Simulation summary

Formula  Symmetry  Case  Functional  Remark  Result
S in place of Ge at the interface of GaAs on Ge(110)  -  1.46×10¹⁴ per cm²  DFT-r2SCAN  another sort of site lies lower  substitutional impurity energy in the bulk of the germanium, referenced to the principal interfacial site 0.49 eV; energy change on moving from the main interface site to an interstitial site in the bulk of germanium 0.37 eV; energy on the substitutional site in the fourth atomic layer of Ge relative to the main interface site 0.56 eV; energy for Ge-site substitution in the second atomic layer of Ge with respect to the main interfacial site 0.40 eV; energy on the substitutional site in the first atomic layer of Ge relative to the main interface site 0.00 eV
Pt7SnP2  I4/mmm  -  DFT-r2SCAN  -  interband contribution to ε2 at 3 eV 16; interband contribution to ε2 at 5 eV 8.2